MgO (magnesia), V_O-mediated F_O diffusion, charge state +1 by RPA+ on r²SCAN's orbitals (remark: At the highest saddle the closed shell isn't the lowest electronic state; this method missed its lab check) => migration barrier (in all three dimensions) 4.36 eV
β-gallium(III) oxide (C2/m, No. 12), V_O-mediated N_O diffusion, charge state -1 by DFT-HSE06 => migration barrier (along [0 1 0]) 4.07 eV, top of the highest hop in which the guest moves 3.82 eV
BAs, Ag migration by the interstitial mechanism, zinc-blende, charge +1 by RPA+ on r²SCAN's orbitals (remark: this method missed its lab check) => migration barrier (in all three dimensions) 1.13 eV
Sr3SiO (Pnma), Sr migration by the interstitial mechanism, charge: 2, path: the easiest by r²SCAN+rVV10 on a learned potential's paths => migration barrier 0.21 eV
AlN (aluminum nitride), Fe_i diffusion, charge state 0, unpaired electrons: 2 by DFT-r2SCAN (remark: 2 of the search's elastic bands or relaxations gave no result, which could hide a lower path; this method missed its lab check) => migration barrier (within the (0 0 1) plane) 1.08 eV
TiO2, Br migration by the interstitial mechanism, rutile, charge +1 by CCSD(T) embedded in RPA+ (remark: this method missed its lab check) => migration barrier (in all three dimensions) 0.93 eV
rutile germania, W_i diffusion, charge state +6 by RPA+ on r²SCAN's orbitals (remark: r2SCAN's barrier changed by -0.87 eV from the smaller supercell to the larger, so it may not be converged in the cell's size; In r2SCAN a form with the displaced host atom further from the guest, or the host further rearranged, lies up to 0.9 eV below the lowest compact form; this method missed its lab check) => migration barrier (along [0 0 1]) 1.78 eV
rhombohedral yttrium oxyfluoride, P_i diffusion, charge state -1 by DFT-r2SCAN (remark: this method missed its lab check) => migration barrier (in all three dimensions) 1.10 eV
bixbyite indium(III) oxide, interstitial vanadium diffusion, charge state +5 by RPA+ on r²SCAN's orbitals (remark: this method missed its lab check) => migration barrier (in all three dimensions) 1.59 eV
Ag1 Ir1 La2 (P21/m, No. 11), La vacancy diffusion, path: the easiest by r²SCAN on a learned potential's paths => migration barrier 0.79 eV
zinc-blende boron nitride, H_i diffusion, charge state +1 by RPA+ on r²SCAN's orbitals (remark: this method missed its lab check) => migration barrier (in all three dimensions) 0.39 eV
Si, B migration by the interstitial mechanism, diamond-cubic, charge -1 by DFT-HSE06 => migration barrier (in all three dimensions) 0.69 eV
Cl11 Hg5 Tl1 (C2/m, No. 12), Cl vacancy diffusion, ion charge: -1, path: the easiest by HSE06 on a learned potential's paths => migration barrier 0.80 eV
Al2O3 (R-3c), Li migration by the interstitial mechanism, corundum, charge +1 by DFT-HSE06 => migration barrier (within the (0 0 1) plane) 2.50 eV
polar orthorhombic hafnia (Pca21, No. 29), Ru_i diffusion, charge state +2 by DFT-HSE06 => migration barrier (along [0 0 1]) 3.80 eV
fluorite-type cobalt disilicide (Fm-3m, No. 225), V_Si-mediated Ge_Si diffusion by DFT-r2SCAN => migration barrier (in all three dimensions) 1.91 eV, top of the highest hop in which the guest moves 1.53 eV
GaAs (gallium(III) arsenide), Fe_i diffusion, charge state +1, unpaired electrons: 3 by RPA+ on HSE06's orbitals (remark: The search reached its limit of time before it had tried every likely hop, so a lower path is likelier than usual) => migration barrier (in all three dimensions) 0.45 eV
3C-silicon carbide (F-43m, No. 216), Ge_i diffusion, charge state 0 by DFT-HSE06 => migration barrier (in all three dimensions) 1.92 eV
rhombohedral lithium tantalate (R3c, No. 161), Mo_i diffusion, charge state +2, unpaired electrons: 2 by DFT-r2SCAN => migration barrier (in all three dimensions) 2.52 eV
SnO2 (P42/mnm), C migration by the interstitial mechanism, rutile, charge +4 by DFT-r2SCAN => migration barrier (along [0 0 1]) 1.00 eV, upper bound on the migration barrier (in all three dimensions) 2.03 eV
ZnTe, Br migration by the interstitial mechanism, zinc-blende, charge -1 by DFT-HSE06 (remark: this method missed its lab check) => migration barrier (in all three dimensions) 0.88 eV
GaP (gallium(III) phosphide), Sn_i diffusion, charge state 0 by RPA+ on r²SCAN's orbitals => migration barrier (in all three dimensions) 1.06 eV
BeO (P63mc), B migration by the interstitial mechanism, wurtzite, charge +3 by DFT-r2SCAN (remark: r2SCAN's barrier changed by +0.32 eV from the smaller supercell to the larger, so it may not be converged in the cell's size) => migration barrier (in all three dimensions) 1.81 eV
bixbyite yttria (Ia-3, No. 206), V_Y-mediated Zr_Y diffusion, charge state -2 by DFT-r2SCAN => migration barrier (in all three dimensions) 3.33 eV, top of the highest hop in which the guest moves 3.33 eV